DFT results

| Compound | Space group | Functional | Result |
|---|---|---|---|
| Sc4Pd2InGa intermetallic | #166 | DFT (r2SCAN) | principal EFG component Vzz at the Pd site 0.28 ×10²¹ V/m²; palladium electric field gradient (EFG) asymmetry parameter 0.00; magnitude of the Pd quadrupole coupling constant 4.48 MHz; position of the highest-frequency peak in the palladium NQR spectrum 1.34 MHz; principal EFG component Vzz at the In site -2.69 ×10²¹ V/m²; indium electric field gradient (EFG) asymmetry parameter 0.00 |
| V4GeC2Sb | P-6m2 | DFT (r2SCAN) | principal EFG component Vzz at the Sb site -25.4 ×10²¹ V/m²; antimony electric field gradient (EFG) asymmetry parameter 0.00; magnitude of the Sb quadrupole coupling constant 333 MHz; position of the highest-frequency peak in the antimony NQR spectrum 100 MHz |
| Cs2PoOF4 | #63 | DFT (r2SCAN) | principal EFG component Vzz at the F site 7.08 ×10²¹ V/m²; fluorine electric field gradient (EFG) asymmetry parameter 0.31 |
| gallium tin telluride Ga2SnTe4 | #66 | r2SCAN+rVV10 | principal EFG component Vzz at the Ga site 0.94 ×10²¹ V/m²; gallium electric field gradient (EFG) asymmetry parameter 0.90; magnitude of the Ga quadrupole coupling constant 3.87 MHz; position of the highest-frequency peak in the gallium NQR spectrum 2.18 MHz; principal EFG component Vzz at the Sn site 2.93 ×10²¹ V/m²; tin electric field gradient (EFG) asymmetry parameter 0.98 |
| PdNTe | #14 | r2SCAN+rVV10 | principal EFG component Vzz at the N site -11.4 ×10²¹ V/m²; nitrogen electric field gradient (EFG) asymmetry parameter 0.01; magnitude of the N quadrupole coupling constant 5.63 MHz; position of the highest-frequency peak in the nitrogen NQR spectrum 4.24 MHz; principal EFG component Vzz at the Te site -20.8 ×10²¹ V/m²; tellurium electric field gradient (EFG) asymmetry parameter 0.62 |
| bismuth arsenide Bi3As | #25 | r2SCAN+rVV10 | principal EFG component Vzz at the As site 4.29 ×10²¹ V/m²; arsenic electric field gradient (EFG) asymmetry parameter 0.54; magnitude of the As quadrupole coupling constant 32.3 MHz; position of the highest-frequency peak in the arsenic NQR spectrum 16.9 MHz |
| C10H5FN2 | P-1 | r2SCAN+rVV10 | principal EFG component Vzz at the F site 27.0 ×10²¹ V/m²; fluorine electric field gradient (EFG) asymmetry parameter 0.25 |
| LaAg2F11 | Ibam | DFT (r2SCAN) | principal EFG component Vzz at the Ag site -33.3 ×10²¹ V/m²; silver electric field gradient (EFG) asymmetry parameter 0.05; principal EFG component Vzz at the La site 5.72 ×10²¹ V/m²; lanthanum electric field gradient (EFG) asymmetry parameter 0.68; magnitude of the La quadrupole coupling constant 28.5 MHz; position of the highest-frequency peak in the lanthanum NQR spectrum 5.81 MHz |
| C14H16CuN6S2 | #36 | r2SCAN+rVV10 | principal EFG component Vzz at the Cu site -9.01 ×10²¹ V/m²; copper electric field gradient (EFG) asymmetry parameter 0.15; magnitude of the Cu quadrupole coupling constant 47.9 MHz; position of the highest-frequency peak in the copper NQR spectrum 24.1 MHz |
| gallium silicide GaSi23 | #223 | DFT (r2SCAN) | principal EFG component Vzz at the Ga site 0.00 ×10²¹ V/m² |
| Ti6InAl5 intermetallic | #71 | DFT (r2SCAN) | principal EFG component Vzz at the In site -11.3 ×10²¹ V/m²; indium electric field gradient (EFG) asymmetry parameter 0.01; magnitude of the In quadrupole coupling constant 211 MHz; position of the highest-frequency peak in the indium NQR spectrum 35.1 MHz |
| Bi6O8F | R-3 | DFT (r2SCAN) | principal EFG component Vzz at the Bi site -28.7 ×10²¹ V/m²; bismuth electric field gradient (EFG) asymmetry parameter 0.22; magnitude of the Bi quadrupole coupling constant 293 MHz; position of the highest-frequency peak in the bismuth NQR spectrum 48.6 MHz; principal EFG component Vzz at the F site 0.04 ×10²¹ V/m²; fluorine electric field gradient (EFG) asymmetry parameter 0.00 |